crystal  space group  system  method  result
Mg2CdZn2Se5  Imm2  -  vdW-DF-C09  ΔE_f -0.85 eV/atom
InBN2  #115  -  B3LYP  calculated minimum direct energy gap 2.466 eV
Ge4Si3C  R3m  neutral Ge vacancy (site 4 of 4), 32-atom cell  DFT (PBEsol)  density of states within about 0.4 eV of the Fermi energy 0.232 states/eV per atom
LiAgAl2S4  #31  -  DFT (r2SCAN)  net magnetic moment μ 0.00 μ_B/atom
Zr2SbN  P63/mmc  -  DFT (r2SCAN)  ΔE_f -1.25 eV/atom
Sc3Ti4Ta3O20  #65  -  DFT (r2SCAN)  high-frequency dielectric constant 5.64; lowest optical phonon frequency at Γ -10 cm⁻¹; top of the phonon spectrum at Γ with the LO–TO correction applied 839 cm⁻¹
ordered Mg0.5Zn0.5O  #160  (0001)-plane biaxial strain: +1.5%, cell clamped out of plane  DFT (PBEsol)  lowest optical phonon frequency at Γ (imaginary shown as negative) 120.2 cm⁻¹
BaCd3F8  #221  -  PET-OMAD-S (machine-learned potential)  V/N 14.5 Å3/atom